| formula | space group | functional | remark | result |
|---|---|---|---|---|
| SrPtSn2Ge | I4mm | DFT-r2SCAN | - | 11 component of the elastic stiffness tensor in Voigt notation 118 GPa; 12 component of the elastic stiffness tensor in Voigt notation 44.1 GPa; 13 component of the elastic stiffness tensor in Voigt notation 58.1 GPa; 33 component of the elastic stiffness tensor in Voigt notation 120 GPa; 44 component of the elastic stiffness tensor in Voigt notation 33.8 GPa; 66 component of the elastic stiffness tensor in Voigt notation 29.3 GPa |
| K2Zn4Mn2Si4O15 | Imm2 | r2SCAN+U | - | 44 component of the elastic stiffness tensor in Voigt notation 20.6 GPa; 55 component of the elastic stiffness tensor in Voigt notation 47.5 GPa; 66 component of the elastic stiffness tensor in Voigt notation 32.4 GPa |
| Mg5(BO3)3F | Pnma | DFT-r2SCAN | - | 44 component of the elastic stiffness tensor in Voigt notation 84.5 GPa; 55 component of the elastic stiffness tensor in Voigt notation 79.0 GPa; 66 component of the elastic stiffness tensor in Voigt notation 83.7 GPa |
| Ga2CuPd4Fe | P4/mmm | DFT-r2SCAN | elastically unstable | 11 component of the elastic stiffness tensor in Voigt notation 268 GPa; 12 component of the elastic stiffness tensor in Voigt notation 103 GPa; 13 component of the elastic stiffness tensor in Voigt notation 138 GPa; 33 component of the elastic stiffness tensor in Voigt notation 262 GPa; 44 component of the elastic stiffness tensor in Voigt notation 68.3 GPa; 66 component of the elastic stiffness tensor in Voigt notation -2.0 GPa |
| AlSiO4H phase Egg | - | DFT-r2SCAN | - | 46 component of the elastic stiffness tensor in Voigt notation -26.5 GPa |
| GaInMgSc | Pmmm | DFT-r2SCAN | - | 11 component of the elastic stiffness tensor in Voigt notation 137 GPa; 12 component of the elastic stiffness tensor in Voigt notation 42.8 GPa; 13 component of the elastic stiffness tensor in Voigt notation 43.5 GPa; 22 component of the elastic stiffness tensor in Voigt notation 129 GPa; 23 component of the elastic stiffness tensor in Voigt notation 26.4 GPa; 33 component of the elastic stiffness tensor in Voigt notation 129 GPa |
| AlGa4Rh | I4/mcm | DFT-r2SCAN | - | 11 component of the elastic stiffness tensor in Voigt notation 155 GPa; 12 component of the elastic stiffness tensor in Voigt notation 48.6 GPa; 13 component of the elastic stiffness tensor in Voigt notation 81.0 GPa; 33 component of the elastic stiffness tensor in Voigt notation 219 GPa; 44 component of the elastic stiffness tensor in Voigt notation 15.1 GPa; 66 component of the elastic stiffness tensor in Voigt notation 51.5 GPa |
| CuNiSr2P2 | P-6m2 | DFT-r2SCAN | - | 11 component of the elastic stiffness tensor in Voigt notation 163 GPa; 12 component of the elastic stiffness tensor in Voigt notation 57.8 GPa; 13 component of the elastic stiffness tensor in Voigt notation 38.0 GPa; 33 component of the elastic stiffness tensor in Voigt notation 124 GPa; 44 component of the elastic stiffness tensor in Voigt notation 42.4 GPa |
| ZnCd4O5 | I4 | DFT-r2SCAN | - | 16 component of the elastic stiffness tensor in Voigt notation 4.3 GPa |
| C4H10BClN2O | P-1 | r2SCAN+rVV10 | - | 45 component of the elastic stiffness tensor in Voigt notation -1.7 GPa; 46 component of the elastic stiffness tensor in Voigt notation 2.3 GPa; 56 component of the elastic stiffness tensor in Voigt notation 1.3 GPa |
| CoZnGe2O6 | P-1 | r2SCAN+U | - | 11 component of the elastic stiffness tensor in Voigt notation 221 GPa; 12 component of the elastic stiffness tensor in Voigt notation 77.2 GPa; 13 component of the elastic stiffness tensor in Voigt notation 82.0 GPa; 22 component of the elastic stiffness tensor in Voigt notation 205 GPa; 23 component of the elastic stiffness tensor in Voigt notation 91.2 GPa; 33 component of the elastic stiffness tensor in Voigt notation 201 GPa |
| C22H14N4O4 | P-1 | r2SCAN+rVV10 | - | 24 component of the elastic stiffness tensor in Voigt notation 3.7 GPa; 25 component of the elastic stiffness tensor in Voigt notation -3.2 GPa; 26 component of the elastic stiffness tensor in Voigt notation -17.4 GPa; 34 component of the elastic stiffness tensor in Voigt notation 10.6 GPa; 35 component of the elastic stiffness tensor in Voigt notation -3.7 GPa; 36 component of the elastic stiffness tensor in Voigt notation -3.1 GPa |